Calculated properties

| compound | space group | functional | states at Fermi level with spin-orbit coupling [per eV per atom] |
|---|---|---|---|
| Zn2Ga8Sn | Cmmm | DFT (r2SCAN) | 0.37 |